Computed values

formula, symmetry, system, method, surface electron affinity (EA) [eV]
cristobalite-type GeO₂, "P4₁2₁2, tetragonal", "(001) surface plane, O termination above Ge, from the bulk band edges", HSE06 hybrid DFT, 5.30